Q: What does r2SCAN give for Mg3ZnO4 (Cmmm)?
A: The isotropic shear modulus μ (Hill approximation) is 114.1 GPa, the VRH Young's modulus is 280.6 GPa, the Poisson's ratio from the Hill-averaged bulk and shear moduli is 0.229, the longitudinal sound speed in the polycrystalline material is 8.529 km s⁻¹, the polycrystalline transverse sound velocity is 5.055 km s⁻¹ and the Debye temperature Θ$_{D}$ from the average sound velocity is 789.8 K.

Task: estimate the PBEsol0 result for rhombohedral Hf1 O3 Zn1 (R$\bar{3}$).
Answer: isotropic shear modulus μ (Hill approximation) 48.57 GPa, VRH Young's modulus 133.8 GPa, elastic stiffness c11 327.8 GPa, elastic stiffness c12 178.8 GPa, elastic stiffness c13 106.6 GPa and elastic stiffness c33 244.2 GPa

Task: estimate the LDA result for tetragonal At2 Hg1 (P4$_{2}$/nmc).
Answer: isotropic shear modulus μ (Hill approximation) 6.64 GPa, VRH Young's modulus 17.82 GPa, elastic stiffness c11 34.38 GPa, elastic stiffness c12 9.54 GPa and elastic stiffness c13 15.78 GPa

Task: estimate the PET-MAD-S 1.6 (machine-learned potential) result for SrCu2Si (P63/mmc).
Answer: isotropic shear modulus μ (Hill approximation) 38.02 GPa, VRH Young's modulus 96.84 GPa, elastic stiffness c11 174.5 GPa, elastic stiffness c12 47.68 GPa, elastic stiffness c13 25.60 GPa and elastic stiffness c33 114.2 GPa

Q: What does PBEsol give for monoclinic As1 Au2 Ca4 P1 (P2/m)?
A: The isotropic shear modulus μ (Hill approximation) is 20.29 GPa, the VRH Young's modulus is 51.98 GPa, the Poisson's ratio from the Hill-averaged bulk and shear moduli is 0.281, the longitudinal sound speed in the polycrystalline material is 3.545 km s⁻¹, the polycrystalline transverse sound velocity is 1.957 km s⁻¹ and the Debye temperature Θ$_{D}$ from the average sound velocity is 219.5 K.

Task: estimate the SevenNet-0 (machine-learned potential) result for trigonal Bi1 Br6 Cs1 Mg1 (P312).
Answer: isotropic shear modulus μ (Hill approximation) 4.38 GPa, VRH Young's modulus 11.59 GPa, elastic stiffness c11 21.65 GPa, elastic stiffness c12 11.60 GPa, elastic stiffness c13 7.48 GPa and elastic stiffness c33 10.89 GPa

Q: What does MACE-MPA-0 (machine-learned potential) give for monoclinic C1 Cr1 Hf1 N1 (P2$_{1}$/c)?
A: The isotropic shear modulus μ (Hill approximation) is 130.2 GPa, the VRH Young's modulus is 327.4 GPa, the highest Γ-point phonon frequency of the simulation cell is 659.3 1/cm, the ΔE relative to the I$\bar{4}$m2 configuration is 16.89 meV atom⁻¹, the Poisson's ratio from the Hill-averaged bulk and shear moduli is 0.257 and the longitudinal sound speed in the polycrystalline material is 6.189 km s⁻¹.

Q: What does MACE-MPA-0 (machine-learned potential) give for cubic Al1 Co1 Mn1 Pt1 (F$\bar{4}$3m)?
A: The isotropic shear modulus μ (Hill approximation) is 47.64 GPa, the VRH Young's modulus is 131.8 GPa, the elastic stiffness c11 is 201.2 GPa, the elastic stiffness c12 is 182.5 GPa, the elastic stiffness c44 is 117.8 GPa and the Poisson's ratio from the Hill-averaged bulk and shear moduli is 0.384.

Task: estimate the PET-OMAD-S (machine-learned potential) result for monoclinic Au5 Ga2 Ge2 (C2/m).
Answer: isotropic shear modulus μ (Hill approximation) 13.05 GPa, VRH Young's modulus 37.16 GPa, Poisson's ratio from the Hill-averaged bulk and shear moduli 0.423, longitudinal sound speed in the polycrystalline material 2.843 km s⁻¹, polycrystalline transverse sound velocity 1.036 km s⁻¹ and Debye temperature Θ$_{D}$ from the average sound velocity 130.7 K

Q: What does PET-OMAD-S (machine-learned potential) give for rhombohedral As2 Ga5 N2 P1 (R3m)?
A: The isotropic shear modulus μ (Hill approximation) is 40.15 GPa, the VRH Young's modulus is 105.0 GPa, the elastic stiffness c11 is 138.3 GPa, the elastic stiffness c12 is 68.40 GPa, the elastic stiffness c13 is 53.94 GPa and the elastic stiffness c33 is 196.1 GPa.

Q: What does rVV10 give for rhombohedral Ac1 Br1 F1 I1 (R3m)?
A: The isotropic shear modulus μ (Hill approximation) is 13.99 GPa, the VRH Young's modulus is 36.03 GPa, the elastic stiffness c11 is 78.67 GPa, the elastic stiffness c12 is 33.27 GPa and the elastic stiffness c13 is 11.83 GPa.

Q: What does SevenNet-l3i5 (machine-learned potential) give for tetragonal Ir3 Rh5 (P4/mmm)?
A: The isotropic shear modulus μ (Hill approximation) is 99.47 GPa, the VRH Young's modulus is 267.6 GPa, the elastic stiffness c11 is 453.9 GPa, the elastic stiffness c12 is 167.1 GPa, the elastic stiffness c13 is 245.7 GPa and the elastic stiffness c33 is 364.5 GPa.